DFT results

InGa2As3 (Cc), interstitial As, in the growth that favours it most | r2SCAN+rVV10 with HSE06 band edges | formation energy (charge +1, Fermi level at VBM) 2.58 eV | formation energy (charge 0, Fermi level at VBM) 3.24 eV | formation energy (charge -1, Fermi level at VBM) 4.27 eV